| crystal | space group | system | method | remark | result |
|---|---|---|---|---|---|
| zirconium tin phosphide Zr₅Sn₃P | P6₃/mcm, #193 | - | r2SCAN meta-GGA | - | resistivity × MFP, worst axis 34.2 ×10⁻¹⁶ Ω m² |
| L21 Ni₂FeGa | - | - | r2SCAN meta-GGA | - | interband part of Im ε(ω) at a photon energy of 3 eV 10; interband part of Im ε(ω) at a photon energy of 5 eV 6.8 |
| HfZr2Ni2Pd2Sb4 | Pm | 121Sb Mössbauer spectrum | r2SCAN meta-GGA | - | average isomer shift relative to InSb 1.90 mm/s |
| sodium nickel palladium oxide Na₃NiPd₂O₆ | C2/m, #12 | - | HSE06 hybrid DFT | - | computed minimum direct band gap 0.70 eV |
| lithium chromium fluoride Li₂CrF₆ | P2₁/c, #14 | - | HSE06 hybrid DFT | - | computed minimum direct band gap 3.15 eV |
| iridium nickel oxide Ir₂NiO₆ | P4₂/mnm, #136 | (001) facet, 13.9 Å slab | HSE06 hybrid DFT | - | magnetization M 0.4 μB per atom |
| Hf-Ti-Al compound Hf₃Ti₃Al₂ | P2₁/m, #11 | (2+2) SL | r2SCAN meta-GGA | - | avg. distance from Ti to its 12 NNs 2.949 Å; avg. distance from Hf to its 12 NNs 3.006 Å |
| Li2UV2Se6 | C2/m | - | r2SCAN meta-GGA | - | energy above the hull (EAH) 0.0 meV atom⁻¹; cohesive energy (E_coh) 4.31 eV/atom; crystal density 5.73 g/cm³ |
| InP₄N₇ | Pmn2₁, #31 | - | r2SCAN meta-GGA | - | b-axis electron effective mass 0.75 m_e; effective mass of electrons along the crystallographic a axis 0.75 m_e; electron effective mass m_e* along the c direction 1.7 m_e |
| Mg-Ir-Sn compound Mg₈IrSn₂ | Immm, #71 | - | r2SCAN meta-GGA | - | real part of the dielectric constant at a wavelength of 633 nm 3.4; optical dielectric constant (imaginary part, 633 nm) 36 |
| titanium copper nitride Ti₃Cu₃N | Fd3̄m, #227 | - | r2SCAN meta-GGA | - | shear modulus 82.6 GPa; Young's modulus 215 GPa; lateral contraction ratio ν 0.30; crystal density 6.67 g/cm³; bulk modulus B 178 GPa; A_U 0.08 |
| La₂TeF₄ | R3̄m, #166 | - | r2SCAN meta-GGA | - | enthalpy of formation -3.9 eV/atom |
| lithium magnesium niobium oxide Li₂MgNb₄O₈ | P2/m, #10 | - | r2SCAN meta-GGA | - | enthalpy of formation -2.6 eV/atom |
| Ba-Pt-Ga compound BaPtGa | P2₁3, #198 | (100) facet, top layer BaGa, then Pt | r2SCAN meta-GGA | - | surface energy per unit area 0.8 J/m2 |
| dysprosium molybdenum boride DyMoB₄ | Pbam, #55 | T/K = 600 | r2SCAN meta-GGA | - | third-order anharmonic force in classically sampled thermal configurations as a percent of the harmonic force 16; 100 × τ_4ph⁻¹/τ_total⁻¹ for heat-carrying modes 3; coherences' conductivity κ_C as a percentage of total lattice thermal conductivity 3 |
| tungsten nickel phosphide WNi₃P₅ | Imm2, #44 | - | r²SCAN+rVV10 | - | magnetization M 0.0 μB per atom |
| yttrium copper sulfide YCuS₂ | Pnma, #62 | (101) facet, top layer S, then Cu | r2SCAN meta-GGA | - | energy of occupied surface states above the valence band maximum 0.38 eV; surface LUMO depth below the bulk conduction band minimum 0.27 eV; direction-averaged surface stress (tensile positive) 0.2 N/m |
| MgV₂O₆·2H₂O(311) | C2/m, #12 | - | r²SCAN+rVV10 | - | E_vac − E_VBM 8.2 eV |
| Ruddlesden–Popper Ba₃Zr₂O₇ | - | - | HSE06 hybrid DFT | - | computed minimum direct band gap 4.87 eV; computed fundamental gap including spin–orbit effects 4.71 eV; crystal density 6.13 g/cm³; formation energy with respect to competing phases -1 meV atom⁻¹ |
| Cs2TeF6 | P-3m1 | - | r2SCAN meta-GGA | - | CBM effective mass 2.40 m_e |
| Ta-V-Ir compound TaVIr₂ | I4mm, #107 | - | r2SCAN meta-GGA | - | average volume per atom 15 Å3/atom |
| strontium scandate (SrSc₂O₄) | Cmcm, #63 | - | r2SCAN meta-GGA | - | Sr-projected mean phonon frequency 158 1/cm; Sc-projected mean phonon frequency 280 1/cm; O-projected mean phonon frequency 400 1/cm |
| cesium lead telluride Cs₂Pb₂Te₃ | C2/c, #15 | - | r²SCAN+rVV10 | - | energy above the hull (EAH) 4 meV atom⁻¹; cohesive energy (E_coh) 3.02 eV/atom; crystal density 5.91 g/cm³; heat of formation with spin-orbit effects included -0.798 eV/atom |
| hafnium aluminum carbide Hf₄AlC₂ | Cmcm, #63 | - | r²SCAN+rVV10 | - | enthalpy of formation -0.8 eV/atom |
| NbS3 | P21/c | - | r²SCAN+rVV10 | - | effective mass of holes at 12° to the bc-plane normal 1.4 m_e; hole eff. mass (12° from c) 1.7 m_e; m_h* (∥ b) 9.9 m_e |
| Ge₂Si₇C | R3m, #160 | - | HSE06 hybrid DFT | doubtful: it includes the strain energy of another functional's geometry | enthalpy of formation 0.2 eV/atom |
| TlCuSbSe₃ | P2₁/m, #11 | - | r²SCAN+rVV10 | - | EFG tensor eigenvalue V_zz for Tl -3.77 ×10²¹ V/m²; (V_xx − V_yy)/V_zz at the Tl site 0.04; EFG tensor eigenvalue V_zz for Cu 3.49 ×10²¹ V/m²; (V_xx − V_yy)/V_zz at the Cu site 0.69; Cu quadrupolar coupling magnitude 18.6 MHz; highest Cu NQR frequency 10.0 MHz |
| mercury zinc telluride HgZnTe₂ | I4̄2d, #122 | - | r²SCAN+rVV10 | - | enthalpy of formation -0.3 eV/atom |
| Ba-Mg-Ag-Sn compound Ba₂Mg₃AgSn₄ | P4̄m2, #115 | - | r2SCAN meta-GGA | - | plasma energy 3.10 eV; Fermi velocity v_F (rms) 5.33 ×10⁵ m/s; product of resistivity and mean free path 29.8 ×10⁻¹⁶ Ω m²; ħω_p,min 2.00 eV; maximum plasma frequency 3.52 eV; resistivity–mean free path product along the best axis 24.3 ×10⁻¹⁶ Ω m² |
| FeAlTeO6 | P-31c | - | r²SCAN+U | without LO-TO splitting | highest optical phonon frequency at Γ 777 1/cm |
| ZrNiGe half-Heusler | - | electrons as charge carriers | HSE06 with spin–orbit coupling | - | thermoelectric power at 300 K and a carrier density of 1e+18 cm⁻³ -549 μV/K; thermoelectric power at 300 K and a carrier density of 1e+19 cm⁻³ -352 μV/K; thermoelectric power at 300 K and a carrier density of 1e+20 cm⁻³ -165 μV/K; thermoelectric power at 300 K and a carrier density of 1e+21 cm⁻³ -44 μV/K |
| calcium platinum tin antimonide Ca₂Pt₄Sn₃Sb | P4̄m2, #115 | - | r2SCAN meta-GGA | - | mean Bader effective charge Q_B of Ca 1.48 e; mean Bader effective charge Q_B of Pt -1.25 e; mean Bader effective charge Q_B of Sn 0.57 e; mean Bader effective charge Q_B of Sb 0.33 e |